Simulation summary

At the r2SCAN+rVV10 level, Bi2Sn3 (C2/c, #15) shows a formation enthalpy of 0.05 eV per atom.

According to r²SCAN, RbCs4F6 (R-3c, #167) has a formation enthalpy of -2.58 eV per atom.

At the r2SCAN+rVV10 level, Sn2SiO4 (I41/amd) shows a formation enthalpy of -1.89 eV per atom.

At the r2SCAN+U level, UHg2NaCl6 (Fm-3m, #225) shows a formation enthalpy of -1.47 eV per atom.